DFT results

cubic NbNi4Cu [F-43m] by r²SCAN → Nb 4d partial density of states at the Fermi level per eV per Nb atom 0.41, Ni 3d partial density of states at the Fermi level per eV per Ni atom 0.53, Cu 3d partial density of states at the Fermi level per eV per Cu atom 0.055
monoclinic AlW2MoO8 [P2/c] by r2SCAN+U shifted to the HSE06 gap → refractive index for 589 nm light polarised at an angle of 52° to the a-axis 2.33, real part of the refractive index for E ∥ b at 589 nm 2.46, n (λ = 589 nm, E at 23° to c) 2.62
C14H12N2Se4 [P-1] by r2SCAN+D3(BJ) → ΔE_f 0.05 eV per atom
orthorhombic La2Pd2Cu [Immm] by r²SCAN → imaginary part of the interband dielectric function at 0.5 eV 45, imaginary part of the interband dielectric function at 0.75 eV 43, imaginary part of the interband dielectric function at 1 eV 32, imaginary part of the interband dielectric function at 1.25 eV 23, imaginary part of the interband dielectric function at 1.5 eV 23, imaginary part of the interband dielectric function at 2 eV 14
tetragonal Ra3Sc2O5I2 [I4/mmm] by HSE06, with r2SCAN's spin-orbit correction → calculated energy gap of the photodiode's absorbing layer 4.31 eV
cubic VRuCuZn [F-43m] by HSEsol → mean density of states in a window of roughly ±0.2 eV centred on E_F 0.345 states/eV per atom, DOS spin polarization near E_F 18.13 %, largest on-site spin moment 1.708 Bohr magnetons
orthorhombic TiP2S6 [Fdd2] by r²SCAN (remark: signs depend on the cell's orientation) → r23 (electronic contribution) 5.39 pm/V, r33 (electronic contribution) -3.55 pm/V, r42 (electronic contribution) 4.07 pm/V, r13 (electronic contribution) 1.63 pm/V, r51 (electronic contribution) 0.98 pm/V
spinel ZnSc2S4, sulfur-site vacancy (V_S), growth conditions giving the lowest defect formation energy by r2SCAN with HSE06 band edges (remark: further charges may be stable) → charge-state +2 formation energy (E_F at the VB maximum) -1.29 eV, charge-state +1 formation energy (E_F at the VB maximum) 0.21 eV, charge-state 0 formation energy (E_F at the VB maximum) 1.76 eV
a-Y0.7In0.3O1.5/4H-SiC interface by r2SCAN with hybrid band edges (remark: a learned potential made the glass) → hole injection barrier 2.08 eV
SrHfO3 [R-3] by r²SCAN → upper limit of the phonon spectrum 679 cm⁻¹, maximum longitudinal phonon frequency at the Gamma point 679 cm⁻¹, DOS-weighted average phonon frequency ω_av 313 cm⁻¹, Debye temperature from the first moment of the phonon density of states 600 K, largest gap in the phonon spectrum 28 cm⁻¹, zero-point energy (ZPE) 58.2 meV atom⁻¹ [experimental value: SrHfO3 (orthorhombic perovskite, Pnma): Debye temperature = 490 K (ceramic, from elastic constants, 91% dense, ultrasonic pulse-echo)]
orthorhombic Au5Zn2In [Cmmm] by r²SCAN → mean Bader effective charge Q_B of Au -0.43 e, mean Bader effective charge Q_B of Zn 0.66 e, mean Bader effective charge Q_B of In 0.83 e
monoclinic Hg4NiF10 [C2/m] by r2SCAN+U → average electron effective mass 0.44 m_e
BaS (100)/AlN (10-10) interface by r2SCAN+rVV10 → ideal work of separation (W_sep) 0.822 J m-2, shortest distance across the interface 2.43 Å, interface dipole potential -1.40 eV
orthorhombic Ba4Bi3O11 [Amm2] by r²SCAN → reflectance dip wavelength 450 nm, reflectance at the local minimum of the reflection spectrum 12 %
dashkovaite (C2H6MgO6) by r2SCAN+rVV10 → 1s-projected electron count per H site in the occupied bands 0.5, occupied H 1s band centre relative to the VBM -5.69 eV, 2p-projected electron count per C site in the occupied bands 2.0, occupied C 2p band centre relative to the VBM -5.46 eV, 2p-projected electron count per O site in the occupied bands 4.9, occupied O 2p band centre relative to the VBM -2.90 eV
hexagonal BaTh2P3 [P6_3/mmc] by r2SCAN+rVV10 → volume 27.9 Å^3/atom